DFT results

formula & symmetry & functional & result \\
\hline
Be3O4Sr & P-62c & DFT-r2SCAN & unit cell volume 162.7 Å³; number of atoms in the cell 16; volume per atom 10.17 Å³ \\
SrCa7Mn6Cr2O23 & P1 & r²SCAN+U & volume of the conventional unit cell 426.3 Å³; number of atoms in the cell 39 \\
Pd2Te3 & R-3c & DFT-r2SCAN & volume of the unit cell (hexagonal axes, Z = 6) 748.8 Å³; volume per atom 24.96 Å³ \\
B2 AlPt & - & AM05 & unit cell volume 28.54 Å³; number of atoms in the cell 2 \\
GeNi3Zn3 & R-3m & DFT-PBEsol & conventional cell volume (hexagonal axes) 269.8 Å³; number of formula units Z 3 \\
Al4ScTi2 & I4/mmm & DFT-r2SCAN & unit cell volume (Z = 2) 245.0 Å³ \\
BiSeCl & Pmmn & r²SCAN+D3(BJ) & unit cell volume 178.8 Å³; number of formula units Z 2 \\
CdF6Pb2 & P-3m1 & DFT-r2SCAN & cell volume V 142.7 Å³; number of atoms in the cell 9 \\
Cu2C2N2SeS & Pm & PET-OMat-S (machine-learned potential) & unit cell volume (8 atoms) 150.3 Å³ \\
KNaSn2Bi2 & P4mm & AM05 & unit-cell volume 222.0 Å³; number of atoms in the cell 6 \\
NbS6SbSr & P312 & DFT (LDA) & cell volume V (Z = 1) 217.2 Å³ \\
Br3Cl2Cs2GeI & Cm & DFT-PBEsol & cell volume (18 atoms) 613.2 Å³ \\
BFe5Sn2 & I4/mcm & DFT-r2SCAN & cell volume V (32 atoms) 439.7 Å³ \\
Al4As4SZn & R3m & PET-OMat-S (machine-learned potential) & unit-cell volume (hexagonal axes, 30 atoms) 689.0 Å³ \\
α-quartz O2Si & P3221 & DFT (LDA) & volume of the conventional unit cell (9 atoms) 110.5 Å³; volume per atom 12.28 Å³ \\
Ti3CN & P3112 & DFT-r2SCAN & unit-cell volume (30 atoms) 350.4 Å³; volume per atom 11.68 Å³ \\